{"formula": "InPS4", "sg": "I-4", "xc": "r2SCAN+rVV10", "shear modulus G [GPa]": 14, "elastic modulus [GPa]": 37}
{"formula": "VCsCl14", "sg": "C2", "xc": "HSE06", "computed smallest direct band-gap energy Eg,dir [eV]": 0.99}
{"formula": "a-Si28.5Ba16.1O19.9N35.5", "xc": "r2SCAN with HSE06's shift", "remark": "a learned potential made the glass", "computed band gap energy by the Tauc method [eV]": 3.801, "refractive index at 633 nm": 1.920}
{"formula": "CuNi7", "sg": "Fm-3m", "xc": "r²SCAN", "shear modulus G [GPa]": 95.3, "elastic modulus [GPa]": 249, "lateral contraction ratio ν": 0.31, "crystal density [g cm⁻³]": 9.29, "bulk modulus under hydrostatic loading [GPa]": 213, "universal anisotropy index (5G_V/GR + KV/KR − 6)": 1.2}
{"formula": "In4Sn3O12", "sg": "P-1", "xc": "r²SCAN", "elastic constant C24 [GPa]": 8.7, "elastic constant C25 [GPa]": -14.5, "elastic constant C26 [GPa]": 7.0, "elastic constant C34 [GPa]": -0.6, "elastic constant C35 [GPa]": 22.7, "elastic constant C36 [GPa]": -20.0}
{"formula": "InS", "sg": "Pnnm", "case": "holes in the valence band", "xc": "HSE06+SOC", "thermopower at 900 K for a doping level of 1e+18 cm⁻³ [μV/K]": 651, "thermopower at 900 K for a doping level of 1e+19 cm⁻³ [μV/K]": 453, "thermopower at 900 K for a doping level of 1e+20 cm⁻³ [μV/K]": 262, "thermopower at 900 K for a doping level of 1e+21 cm⁻³ [μV/K]": 113}
{"formula": "Be0.933V0.067Te", "sg": "F-43m", "case": "random alloy", "xc": "r²SCAN", "mean nearest-neighbour Be–Te distance [Å]": 2.46, "mean nearest-neighbour V–Te distance [Å]": 2.67}
{"formula": "zincite (ZnO)", "case": "ε_biax = -0.8% in the (10-10) plane", "xc": "HSE06", "computed E_gap [eV]": 2.35, "experimental value": "unstrained ZnO (P63mc): band gap = 3.44 eV (0 K, direct)"}
{"formula": "Co4YGe6", "sg": "I-42m", "xc": "r²SCAN", "absorption cross section per unit volume of a small sphere in water from 400 to 700 nm [μm²/μm³]": 8.9, "absorption cross section per unit volume of a small sphere in water from 700 to 1350 nm [μm²/μm³]": 3.6}
{"formula": "MnHfSe3", "sg": "Ama2", "xc": "r2SCAN+rVV10", "m*e (∥ layers) [m₀]": 0.57, "density-of-states mass of conduction electrons [m₀]": 2.0, "electron effective density of states (Nc) at 300 K [cm⁻³]": 7.3e+19, "energy separation to the next conduction band of the same spin [eV]": 0.19, "hole effective mass [m₀]": 1.4, "intralayer hole effective mass [m₀]": 1.6}
{"formula": "MgIr2Sn", "sg": "P4/mmm", "xc": "r²SCAN", "absorption cross section per unit volume of a small sphere in water from 400 to 700 nm [μm²/μm³]": 17, "absorption cross section per unit volume of a small sphere in water from 700 to 1350 nm [μm²/μm³]": 5.9}
{"formula": "Sc2MgIr5B2", "sg": "P4/mbm", "xc": "r²SCAN", "N_3d(EF) of Sc in states/(eV·Sc atom)": 0.45, "N_5d(EF) of Ir in states/(eV·Ir atom)": 0.24, "N_2p(EF) of B in states/(eV·B atom)": 0.13}
{"formula": "PuPbLiO5", "sg": "C2/c", "xc": "r2SCAN+U", "max. atomic-sphere spin moment ms [Bohr magnetons]": 1.10, "mean spin splitting ⟨ΔEs⟩ of the filled bands (topmost 1 eV) [eV]": 0.030, "average spin splitting within 1 eV above the conduction band minimum [eV]": 0.023, "energy of the lowest competing magnetic order relative to the lowest altermagnetic order [meV per magnetic atom]": -0.2}
{"formula": "GaHf4C2Sb", "sg": "P-6m2", "xc": "r²SCAN", "unscreened intraband plasma energy [eV]": 4.35, "lowest of the three principal unscreened plasma energies [eV]": 2.41, "lowest volume plasmon energy Ep [eV]": 19.13, "plasmonic quality factor −ε1/ε2 at 633 nm": 0.17, "solar absorptivity of the opaque material [%]": 42, "visible transmittance T_vis at a film thickness of 10 nm [%]": 31}
{"formula": "Zn4CuFe", "sg": "Cmmm", "xc": "r²SCAN", "interband ε2 at 0.5 eV": 41, "interband ε2 at 0.75 eV": 20, "interband ε2 at 1 eV": 18, "interband ε2 at 1.25 eV": 16, "interband ε2 at 1.5 eV": 14, "interband ε2 at 2 eV": 22}
{"formula": "Ag5Pt2", "sg": "C2/m", "xc": "r²SCAN", "plasma energy [eV]": 5.29, "RMS Fermi velocity [×10⁵ m/s]": 8.25, "ρ0 × λ [×10⁻¹⁶ Ω m²]": 15.4, "lowest Drude plasma frequency [eV]": 4.92, "largest principal plasma frequency [eV]": 5.74, "resistivity–mean free path product along the best axis [×10⁻¹⁶ Ω m²]": 14.3}